* hexagonal Ga$_3$PtSr$_2$ (P$\bar{6}$m2), (0001) facet, top layer Sr, then PtGa and, on the other side, top layer 2 Ga, then Sr: DFT-r2SCAN mean surface energy γ 0.94 J/m^2, mean tensile surface stress τ (in-plane average) -1.1 N/m